Computed values

rVV10 gives C12H20CoN2O12 in No. 12 (at 1 GPa) a theoretical E_gap of 0.7 eV.
hybrid DFT (HSE06) predicts that LaPtO3 in Pbcm has a theoretical E_gap of 1.0 eV.
DFT (r2SCAN) predicts that BaAlGaTe4 in No. 111 has a theoretical E_gap of 1.4 eV.
hybrid DFT (HSE06) predicts that LiHfIrSi in No. 216 has a theoretical E_gap of 2.5 eV.
LC-ωPBE predicts that AgGa3As2S2 in P-4m2 has a theoretical E_gap of 6.1 eV.
hybrid DFT (HSE06) gives MnGa2I2Br6 in No. 12 a theoretical E_gap of 3.6 eV.
hybrid DFT (HSE06) predicts that Si3O6S in No. 35 has a theoretical E_gap of 1.8 eV.
hybrid DFT (HSE06) gives BaZnOTe in Cmcm a theoretical E_gap of 2.4 eV.
hybrid DFT (HSE06) gives orthorhombic Cu4O(AsO4)2 a theoretical E_gap of 3.5 eV.
r2SCAN+SOC gives NbMoAlC in No. 164 a theoretical E_gap of 0.0 eV.
r2SCAN+rVV10 gives Cd3SnS3Te in No. 160 a theoretical E_gap of 1.6 eV.
hybrid DFT (HSE06) predicts that NaLiV2Mo2O12 in No. 1 has a theoretical E_gap of 3.4 eV.
HSE12 predicts that Ba2SrMn2O8 in R-3m has a theoretical E_gap of 4.0 eV.
BEEF-vdW gives CoNiAuAgSn4 in Cm a theoretical E_gap of 0.0 eV.
hybrid DFT (HSE06) gives Sr2GaGeAs in No. 11 a theoretical E_gap of 0.3 eV.
hybrid DFT (HSE06) predicts that YRh2IrC in P4/mmm has a theoretical E_gap of 0.0 eV.
hybrid DFT (HSE06) predicts that Mg2Al3TiS8 in R-3m has a theoretical E_gap of 2.1 eV.
hybrid DFT (HSE06) predicts that Ca4SiP4 in No. 218 has a theoretical E_gap of 1.9 eV.
r2SCAN+U+rVV10 gives Cs3Ni2Cl8 in No. 5 a theoretical E_gap of 0.0 eV.
hybrid DFT (HSE06) gives Li3VS4 in P-43m a theoretical E_gap of 3.0 eV.
RS-DDH gives HfSSe in No. 31 a theoretical E_gap of 1.5 eV.
hybrid DFT (HSE06) gives K3Cu2PdF9 in No. 123 a theoretical E_gap of 3.2 eV.
hybrid DFT (HSE06) predicts that C6H14Ge3N2O6 in No. 18 has a theoretical E_gap of 5.5 eV.
hybrid DFT (HSE06) gives the (100) surface of AgF3 in Pnma (8.6 Å film) (remark: doubtful) a theoretical E_gap of 0.6 eV.